Computed values

- NaGdCu6O8 (Pm-3): r2SCAN+U compression modulus 161 GPa
- AgCuAuI4 (C2): SevenNet-l3i5 (machine-learned potential) alloy formation enthalpy from the I-4 parent compounds AgCu2I4 and AgAu2I4 0.919 meV/atom
- Sc5Ag4Li (P4/mmm): r2SCAN+D3(BJ) E_form -0.19 eV/atom
- tantalum zirconium titanium oxide glass (Zr/(Ta+Zr+Ti) = 0.26, Ti/(Ta+Zr+Ti) = 0.23): r2SCAN+rVV10 (remark: a learned potential made the glass) mass density 6.217 g/cm3, Young's modulus 97.129 GPa, mean cation coordination number 5.743, average bond length 1.996 Å, ΔE_form -3.222 eV/atom
- delafossite silver indium oxide, on the r2SCAN structure: G0W0 from HSE06 calculated band gap 2.29 eV [experiment: band gap = 2.0 eV]
- Ti2O(PO4)2 (P-1), (100) face, top layer O, then O, from the bulk band edges: hybrid DFT (HSE06) conduction band minimum below the vacuum level 5.20 eV
- CuC3NH4I (P-1): r2SCAN+rVV10 (remark: without LO-TO splitting) highest optical phonon frequency at Γ 3163 cm^-1
- Sr2RhF8 (C2/m): DFT (r2SCAN) mean atomic volume 15.4 Å^3/atom
- WO(P2O7) (Pnma), conduction electrons: r2SCAN + SOC Seebeck coefficient (1e+18 cm⁻³ doping, 600 K) -758 uV/K, Seebeck coefficient (1e+19 cm⁻³ doping, 600 K) -560 uV/K, Seebeck coefficient (1e+20 cm⁻³ doping, 600 K) -361 uV/K, Seebeck coefficient (1e+21 cm⁻³ doping, 600 K) -157 uV/K
- Y2TiMoO8 (I-4): hybrid DFT (HSE06) frequency of the lowest Γ-point optical mode (negative values denote imaginary frequencies) 103.1 cm^-1
- CaYAuSe3 (P21/m): DFT (r2SCAN) Ca 3d contribution to N(EF) in states per eV per Ca atom 0.003, Y 4d contribution to N(EF) in states per eV per Y atom 0.002, Au 5d contribution to N(EF) in states per eV per Au atom 0.012, Se 4p contribution to N(EF) in states per eV per Se atom 0.011
- Dy2CdGe2 (P4/mbm), holes: hybrid DFT (HSE06) maximum power factor divided by relaxation time at 300 K 0.0057 ×10¹⁰ W/(m K² s), maximum power factor divided by relaxation time at 600 K 0.079 ×10¹⁰ W/(m K² s), maximum power factor divided by relaxation time at 900 K 0.73 ×10¹⁰ W/(m K² s)
- LaAu2Ga (P6_3/mmc): DFT (r2SCAN) ε″ (interband, 3 eV) 9.8, ε″ (interband, 5 eV) 7.3
- strontium nickelate (Pm-3m): r2SCAN+U elastic shear modulus 68.8 GPa, Young's modulus 177 GPa, negative ratio of transverse to axial strain 0.29, ρ 5.73 g/cm3, incompressibility K 139 GPa, universal anisotropy factor AU 0.16
- RhAsP (P21/c), at 300 K: DFT (r2SCAN) phonon frequency below which 50% of the heat is carried 91 cm^-1, phonon frequency below which 90% of the heat is carried 162 cm^-1
- β-protactinium hydride: DFT (r2SCAN) total spin magnetic moment with spin-orbit coupling 1.44 μB per formula unit